Simulation summary

AlCaNaH₆ (space group F4̄3m) | r²SCAN | unit cell volume 364.0 Å³ | number of atoms in the cell 36
PtAg3 (space group I4/mmm) | r²SCAN | unit cell volume 133.2 Å³ | number of atoms in the cell 8 | volume per atom 16.65 Å³
beta-GaTe | PBE+D3(BJ) | cell volume V (Z = 4) 239.5 Å³
MgSiSe₃ (space group R3̄) | PET-OMat-S (machine-learned potential) | cell volume V (hexagonal axes, Z = 6) 652.2 Å³
Cr2SnTe5 (space group P3) | r²SCAN+rVV10 | unit cell volume 1363 Å³ | number of formula units Z 6
In8Ge7O24(CO4) (space group P1) | revTPSS | conventional cell volume 559.2 Å³ | number of atoms in the cell 44
HfSiC₂ (space group P4̄m2) | r²SCAN | volume of the unit cell 52.19 Å³ | number of formula units Z 1
Au₅Ca (space group P6/mmm) | PBEsol | volume of the conventional unit cell 120.6 Å³ | number of formula units Z 1 | volume per atom 20.10 Å³